[r2SCAN+U+rVV10] Ca3NiCl8 (R-3m): conventional cell volume (hexagonal axes, Z = 3) = 922.0 Å³
[DFT (PBEsol)] trigonal Te: conventional cell volume = 95.91 Å³, number of atoms in the cell = 3